Computed values

- CrCm₂SbO₇ (space group Imma): r2SCAN+U opposite-spin valence band edge below the VBM 0.59 eV, opposite-spin CBM relative to the overall CBM 0.07 eV
- Y₂NiMnO₆ (space group C2/m): r2SCAN+U opposite-spin valence band edge below the VBM 0.69 eV, opposite-spin CBM relative to the overall CBM 0.76 eV
- Ba₈EuB₆N₁₂ (space group Pm-3m): r²SCAN opposite-spin valence band edge below the VBM 2.08 eV, opposite-spin CBM relative to the overall CBM 0.01 eV
- C6H16Cl6N4O4Re (space group P-1): r2SCAN+rVV10 opposite-spin valence band edge below the VBM 0.66 eV, opposite-spin CBM relative to the overall CBM 0.49 eV